{"compound": "CsCoCl3", "space_group": "P6_3/mmc, hexagonal", "method": "r²SCAN+U+rVV10", "B/G": 1.85, "P-wave velocity VP [km s⁻¹]": 3.19, "transverse speed of sound [km s⁻¹]": 1.79, "mean sound velocity vm [km s⁻¹]": 1.99, "Debye temperature [K]": 199, "minimum phonon thermal conductivity [W/(m K)]": 0.42}
{"compound": "Fe3SnV2(PO4)6", "space_group": "P1, triclinic", "method": "r²SCAN+U", "ρ_calc [g/cm3]": 3.63}
{"compound": "RbLiCmO3", "space_group": "Cmcm", "method": "r²SCAN", "E_form [eV per atom]": -2.38}
{"compound": "PtPd2Cu", "space_group": "P4/mmm, tetragonal", "method": "MS2", "remark": "doubtful: it includes the strain energy of another functional's geometry", "E_form [eV per atom]": -0.07}
{"compound": "Rb2W2O7", "space_group": "P2_1/c, monoclinic", "method": "r²SCAN", "B/G": 1.71, "P-wave velocity VP [km s⁻¹]": 3.95, "transverse speed of sound [km s⁻¹]": 2.26, "mean sound velocity vm [km s⁻¹]": 2.52, "Debye temperature [K]": 300, "minimum phonon thermal conductivity [W/(m K)]": 0.76}
{"compound": "Ag6(BO4)(SO4)", "space_group": "I41/amd", "method": "r²SCAN", "S quadrupolar coupling constant CQ (absolute value) [MHz]": 0.329, "maximum sulfur nuclear quadrupole resonance (NQR) frequency [MHz]": 0.165}
{"compound": "LaAg3Ni4O12(301) surface", "space_group": "Im-3, cubic", "method": "r²SCAN", "surface energy per unit area [J/m²]": 1.62}
{"compound": "AgNiIn2", "space_group": "P-6m2, hexagonal", "method": "r²SCAN", "density of states within about 0.4 eV of the Fermi energy [states/eV per atom]": 0.481}
{"compound": "CaBi3Fe3TiO12", "space_group": "R3, rhombohedral", "method": "MACE-MPA-0 (machine-learned potential)", "remark": "without LO-TO splitting", "top zone-centre optical mode [cm⁻¹]": 686}
{"compound": "CdGeBr6", "space_group": "R-3, rhombohedral", "system": "in the CdSiBr6 lattice", "method": "DD-r²SCANH", "calculated minimum vertical band gap [eV]": 1.998}
{"compound": "Ni3PdPt3", "space_group": "R-3, rhombohedral", "method": "r²SCAN", "saturation magnetic polarisation Js [T]": 0.51, "spin polarization at the Fermi level [%]": -63}
{"compound": "InAl4AsSb4", "space_group": "R3m, rhombohedral", "system": "in the InGa4AsSb4 lattice", "method": "r²SCAN", "softest optical mode frequency at q = 0 (negative if unstable) [cm⁻¹]": 32.17}
{"compound": "C7H8N2OS2", "space_group": "P-1, triclinic", "method": "r²SCAN+rVV10", "n(N 2p) per atom summed over filled states": 3.2, "band center ε_2p − E_VBM of occupied N states [eV]": -5.76, "n(S 3p) per atom summed over filled states": 4.1, "band center ε_3p − E_VBM of occupied S states [eV]": -2.56}
{"compound": "Ti3Fe2Ag", "space_group": "P4/mmm", "method": "r²SCAN", "remark": "metallic, and in good metals electrons carry most of the heat", "B/G": 2.17, "P-wave velocity VP [km s⁻¹]": 5.38, "transverse speed of sound [km s⁻¹]": 2.87, "mean sound velocity vm [km s⁻¹]": 3.21, "Debye temperature [K]": 390, "minimum phonon thermal conductivity [W/(m K)]": 1.0}
{"compound": "TlBaSrCa2Cu3O9", "space_group": "Pm", "method": "r²SCAN", "n(Tl 6s) per atom summed over filled states": 0.9, "centroid of the occupied Tl 6s PDOS (EF = 0) [eV]": -5.25, "n(Tl 6p) per atom summed over filled states": 0.8, "centroid of the occupied Tl 6p PDOS (EF = 0) [eV]": -2.48, "n(Ba 5p) per atom summed over filled states": 5.9, "centroid of the occupied Ba 5p PDOS (EF = 0) [eV]": -10.69}
{"compound": "K2SrZn2Se3S", "space_group": "Cm, monoclinic", "method": "PBEsol+D3(BJ)", "remark": "doubtful: it includes the strain energy of another functional's geometry", "E_form [eV per atom]": -1.23}